crystal; space group; system; functional; computed band gap [eV]; experiment
tetragonal Rb3PaS8; I-42m; -; HSE06; 2.7; -
orthorhombic BaAcSiO3N; Pnma; -; HSE06; 4.1; -
BaPbHf2O6; R3; -; DD-r2SCANH with spin-orbit coupling; 5.3; -
rhombohedral ZrSe2; R-3m; -; r2SCAN+rVV10; 0.6; ZrSe2 (P-3m1): band gap 1.2 eV
tetragonal Mo2O3; P4/mbm; treated as non-magnetic; r²SCAN; 0.0; -
tetragonal SrCaSn2O6; P4/mmm; lattice parameters set to BaCaSn2O6 values; AM05; 0.7; -
AgFe(SO4)2; C2/m; -; HSE06; 2.6; -
orthorhombic CuCo5; Cmmm; +0.75% (100) biaxial strain; HSE03; 0.0; -
trigonal CaPdPO6; P312; -1.2% (0001) biaxial strain; HSE06; 0.0; -
ZnTe; F-43m; +2.4% uniaxial strain along [110], other dimensions held; RS-DDH; 1.8; unstrained ZnTe (F-43m): band gap 2.26 eV (bulk)
triclinic MgVSiO5; P1; -; r2SCAN+U; 1.4; -
tetragonal MgFePt2; P4/mmm; +1% (001) biaxial strain; r2SCAN+SOC; 0.0; -
trigonal SnGeSiO6; P312; -; PBEsol; 2.2; -
tetragonal CrZrF6; I4/mmm; -; HSE06; 3.8; -
KLi3Pa2S6; C2/m; -; r²SCAN; 0.5; -
orthorhombic CsZnPO4; Pnma; -; HSE06; 6.1; -
tetragonal RbCuPa2S5; I4/mcm; -; HSE06; 0.6; -
cubic VMnFeGa; F-43m; uniaxial strain ∥ [111]: +1.2%; PBEsol; 0.0; -
monoclinic NiTi4Te8; C2/m; -; HSE06; 0.0; -
tetragonal AgIn2; P4/mmm; -; r2SCAN-L; 0.0; AgIn2 (C16, I4/mcm): band gap 0 eV (a metal, no gap)
hexagonal GdPtAs; P63/mmc; -; HSE06; 0.0; -
rhombohedral AcAg(SeO3)2; R-3; -; HSE06; 5.1; -
monoclinic Ca4NpN4; C2/m; -; HSE06; 1.1; -
monoclinic ZrTe2S6; C2/m; -2% (001) biaxial strain; HSE06+D3(BJ); 1.2; -
monoclinic Fe2IrRh6 (001) surface; C2/m; 19.3 Å thick; EV93; 0.0; -
LaAgSe2; P2/m; -; LAK; 2.4; -
monoclinic K3LiU2S6; C2/m; -; HSE06; 2.4; -
orthorhombic Ba3B2N4; P212121; -; HSE06; 3.6; -
Cs2HAsO4·2H2O; P21/c; -; r²SCAN; 4.9; -
Sc5GaTe4; I4/m; at 0.5 GPa; r2SCAN-L; 0.0; -
trigonal SnSi5; P3m1; -1.5% (0001) biaxial strain; WC; 0.0; -
tetragonal C2HgN2; I-42d; pressure: 4 GPa; MN12-SX; 6.0; -